Computed values

We ran r²SCAN on Sc3OsPt2Sn3 in P-62m and found that its unit-cell volume is 172.4 Å³, its number of atoms in the cell is 9 and its volume per atom is 19.16 Å³.
When B1 UAs is calculated with MACE-MPA-0 (machine-learned potential), the unit cell volume (Z = 4) is 193.1 Å³.
We ran PET-OMAD-S (machine-learned potential) on Sc4InGaN6 in Pm, monoclinic and found that its volume of the conventional unit cell (Z = 1) is 133.4 Å³.
When YRhPb in P4/nmm, tetragonal is calculated with r2SCAN+SOC, the unit-cell volume is 138.4 Å³, the number of atoms in the cell is 6 and the volume per atom is 23.07 Å³.
We ran SevenNet-0 (machine-learned potential) on GdScFe4 in F-43m, cubic and found that its volume of the conventional unit cell is 364.6 Å³, its number of formula units Z is 4 and its volume per atom is 15.19 Å³.
We ran GGA-PBEsol on PrAgGa2Al in I-4m2 and found that its conventional cell volume (Z = 2) is 193.0 Å³.
We ran WC on Pb2TeS in P4/mmm, tetragonal and found that its volume of the unit cell is 119.2 Å³ and its number of atoms in the cell is 4.
When V2Tl in I4/mmm is calculated with rSCAN, the unit cell volume is 97.55 Å³, the number of atoms in the cell is 6 and the volume per atom is 16.26 Å³.